Computed values

Formula, Symmetry, Functional, Result
MgSiAsP, I2_12_12_1, r2SCAN, unit cell volume (16 atoms) 353.1 Å³; volume per atom 22.07 Å³
C15 CaPd2, -, revTPSS, unit cell volume (Z = 8) 445.5 Å³; volume per atom 18.56 Å³
Cu3Cl2Br, Immm, GFN1-xTB (tight binding), unit cell volume (Z = 2) 213.0 Å³; volume per atom 17.75 Å³
Ra2AlH7, C2/c, r2SCAN, unit cell volume (Z = 8) 1228 Å³
SrPtCd, Pnma, r2SCAN, unit cell volume (12 atoms) 291.1 Å³; volume per atom 24.26 Å³
IrAl5, P4/mmm, LDA, unit cell volume 91.17 Å³; number of atoms in the cell 6
SrSnSe2, Pmc2_1, MACE-MPA-0 (machine-learned potential), unit cell volume (Z = 2) 242.0 Å³
KAg2Br3, P-4m2, r²SCAN+rVV10, unit cell volume 176.6 Å³; number of formula units Z 1; volume per atom 29.44 Å³
Ir2Mo2Si3Ge, P4mm, PBEsol, unit cell volume 109.5 Å³; number of atoms in the cell 8; volume per atom 13.68 Å³
NaSbClF5, P1, r²SCAN+rVV10, unit cell volume (Z = 1) 132.5 Å³
K2GeBr4, C2/m, PBEsol, unit cell volume 433.7 Å³; number of formula units Z 2
Ag3AuSe3, P-1, r2SCAN, unit cell volume (Z = 2) 317.9 Å³
Mn2As, P4/nmm, r²SCAN+rVV10, unit cell volume 90.54 Å³; number of atoms in the cell 6
HfTiCO, R3m, PBEsol, "unit cell volume (hexagonal axes, 12 atoms) 131.0 Å³"
ordered Mg0.5Cd0.5WO3, R3, PET-OMAD-S (machine-learned potential), unit cell volume (hexagonal axes) 339.3 Å³; number of atoms in the cell 30; volume per atom 11.31 Å³
MgZn2O3, Cm, MACE-MPA-0+D3(BJ) (machine-learned potential), unit cell volume (24 atoms) 289.0 Å³